Ti₃GaN (Cmcm) was studied in phonons alone in PBEsol, at 300 K, where its electron mean free path λ (300 K) equals 4.9 nm.
CaY (R3̄m) was studied in phonons alone in PBEsol, at 300 K, where its electron mean free path λ (300 K) equals 3.4 nm.